First-principles data

Formula, Space group, System, Functional, Remark, Result
Rb2YGaCl6 (rubidium yttrium gallium chloride), R-3, -, r²SCAN+rVV10, -, me* 1.10 mₑ
β-mercuric iodate, -, p-type transport, r²SCAN + spin-orbit coupling, -, Seebeck coefficient at 600 K and a carrier concentration of 1e+18 cm⁻³ 684 μV K⁻¹; Seebeck coefficient at 600 K and a carrier concentration of 1e+19 cm⁻³ 486 μV K⁻¹; Seebeck coefficient at 600 K and a carrier concentration of 1e+20 cm⁻³ 291 μV K⁻¹; Seebeck coefficient at 600 K and a carrier concentration of 1e+21 cm⁻³ 123 μV K⁻¹
Zr-V-Fe compound Zr2VFe3, R-3m, at 8 GPa, DFT-r2SCAN, doubtful, atomic volume 14 Å^3/atom
I41/amd Sn(110) on P63/mmc NiAs(10-10), -, -, r²SCAN+rVV10, -, work of separation W_sep 1.41 J/m²; minimum atom–atom distance between film and substrate 2.62 Å; junction contact potential -0.517 eV
cubic PrMg(100)/cubic SrTiO3(100) stack, -, -, r²SCAN+rVV10, this method failed a lab check: work of separation, work of separation W_sep 3.33 J/m²
cubic double perovskite strontium aluminum tantalate, -, -, DFT-HSE06, -, optical dielectric constant 3.86; real part of the refractive index 1.96; optical anisotropy Δn 0.000; reflectance R (hν < Eg) 0.106; electronic polarizability αe 13.8 Å³ per formula unit
H-type lanthanum disilicate, -, "O interstitial (O_i), in the growth that favours it most", r²SCAN with HSE06 band edges, -, "defect formation energy ΔHD,q (q = 0, EF = EV) 2.20 eV; defect formation energy ΔHD,q (q = -1, EF = EV) 5.04 eV; defect formation energy ΔHD,q (q = -2, EF = EV) 7.18 eV"
non-crystalline Sn0.38Zn0.36Ga0.26Ox, -, -, r²SCAN+rVV10, a learned potential made the glass, density 6.04 g cm⁻³
NpHIBr, R3m, -, DFT-HSE06, -, theoretical energy gap 3.3 eV
Sr-Ni-Au-Cd compound SrNiAuCd, R3m, "+4.5% biaxial strain in the (11-20) plane, other dimensions held", SevenNet-l3i5 (machine-learned potential), -, minimum optical phonon frequency ω_min at the Γ point (imaginary modes negative) 56.76 1/cm
Mn3Au, P63/mmc, "double counting: fixed, kelvin: 600", "PBEsol+DMFT at 600 K with a fixed double counting, paramagnetic", -, PM-state E_gap (DMFT) 0.0 eV; maximum single-axis long-lived local moment of the paramagnetic phase from DMFT 3.70 μB; largest DMFT instantaneous local moment m_inst along the spin quantisation axis 3.83 μB
BaZn2GeSn, I4mm, -, r²SCAN+SOC, -, atomic volume 24 Å^3/atom
YPt7Si2 (yttrium platinum silicide), I4/mmm, -, DFT-r2SCAN, -, interband part of Im ε(ω) at a photon energy of 0.5 eV 58; interband part of Im ε(ω) at a photon energy of 0.75 eV 43; interband part of Im ε(ω) at a photon energy of 1 eV 28; interband part of Im ε(ω) at a photon energy of 1.25 eV 20; interband part of Im ε(ω) at a photon energy of 1.5 eV 21; interband part of Im ε(ω) at a photon energy of 2 eV 24
ThOs2B2, Fddd, -, DFT-r2SCAN, -, modulus of rigidity (G) 61.7 GPa; elastic modulus 169 GPa; Poisson ratio 0.37; density 13.9 g cm⁻³; bulk modulus (K) 222 GPa; A^U 1.1
TiN on ZnS(110), -, -, DFT-r2SCAN, -, interfacial energy γ 1.52 J/m²
Y-Co-Ni compound Y2CoNi3, R-3m, -, DFT-r2SCAN, -, electric field gradient Vzz at Co 2.87 ×10²¹ V/m²; asymmetry parameter of the electric field gradient at Co 0.04; abs(CQ) for Co 29.2 MHz; highest Co NQR frequency 6.25 MHz
Sc2Zn6Si3 (scandium zinc silicide), P-62m, -, DFT-r2SCAN, -, small-sphere absorption in water over the 400–700 nm range 9.4 μm²/μm³; small-sphere absorption in water over the 700–1350 nm range 2.7 μm²/μm³
lead metastannate(01-18) slab, R-3, -, r²SCAN+rVV10, -, γ_surf 0.3 J/m²
NaAlTe2 (sodium aluminum telluride), I-42d, -, HSE06+D3, -, theoretical minimum direct band gap 3.15 eV; density 4.12 g cm⁻³; decomposition energy ΔEd (compound minus competing phases) 49 meV per atom
TcFe2P (technetium iron phosphide), I-4, -, DFT-r2SCAN, -, highest magnetic moment on any atom 2.40 μB; μ_0M_s 1.06 T; abs(P(EF)) 14 %; magnetic energy difference ΔE = E_other − EFM (lowest-energy other order) 19 meV per magnetic atom
In4Te3, Pnnm, holes, r²SCAN + spin-orbit coupling, "The undoped crystal's own electrons and holes change the coefficient by 10 μV/K or more up to 10¹⁸ per cm³ at 600 K and up to 10¹⁹ at 900 K, and the second set's often at heavier doping and lower temperature too. Those values, of which some even have their sign reversed, hang on the gap, and on giving electrons and holes the same relaxation time. r2SCAN usually makes a gap too narrow. HSE06 gives these bands a gap of 0.44 eV", Seebeck coefficient at 300 K and a carrier concentration of 1e+18 cm⁻³ 331 μV K⁻¹; Seebeck coefficient at 300 K and a carrier concentration of 1e+19 cm⁻³ 143 μV K⁻¹; Seebeck coefficient at 300 K and a carrier concentration of 1e+20 cm⁻³ 58 μV K⁻¹
CaCoOS, Cmc21, "neutral H at an interstitial site (H_i), 32-atom cell, from the pure elements", DFT-PBEsol, -, E_f 0.4 eV
ordered Ag2Se0.5S0.5, I41md, -, r²SCAN+rVV10, -, average Bader volume per Ag atom 21.9 Å³; average Bader volume per Se atom 25.8 Å³; average Bader volume per S atom 24.4 Å³
NaLi2Zr3Rh3Sn3, Imm2, -, DFT-HSE06, -, maximum first-shell bond length around sodium 2.848 Å
WBO4, I41/amd, -, r²SCAN+U, -, highest magnetic moment on any atom 0.49 μB; μ_0M_s 0.00 T; magnetic energy difference ΔE = E_other − EFM (lowest-energy other order) -43 meV per magnetic atom
AcB2O4Br, P-1, -, DFT-r2SCAN, -, average Bader volume per Ac atom 21.6 Å³; average Bader volume per B atom 1.5 Å³; average Bader volume per O atom 14.8 Å³; average Bader volume per Br atom 35.8 Å³
Sc2SiSe, P4/mmm, -, DFT-HSE06, -, theoretical energy gap 0.0 eV
Y6Co4AgAu, I4/mmm, -, MACE-MPA-0 (machine-learned potential), without LO-TO splitting, highest phonon wavenumber at q = 0 (without LO–TO splitting) 168 1/cm
GaAlO3 (gallium aluminum oxide), R32, "Al interstitial (Al_i), in the growth that favours it most", r²SCAN with HSE06 band edges, -, "defect formation energy ΔHD,q (q = +3, EF = EV) -6.55 eV"
C12H12N2O3, P-1, -, r²SCAN+rVV10, -, hull distance 295 meV per atom; E_coh 4.92 eV atom⁻¹; density 1.50 g cm⁻³
ordered BaSe0.25Te0.75, Cmmm, "+1.6% biaxial strain in the (001) plane, other dimensions held", DFT-PBEsol, -, static dielectric constant ε0 14
Y6CrGe2S14, P1, -, r²SCAN shifted to the HSE06 gap, -, index of refraction at 589 nm for light polarized 35° from the c-axis 2.70; principal refractive index at 589 nm (39° from b) 2.74; refractive index at 589 nm in a direction 46° from the a axis 2.90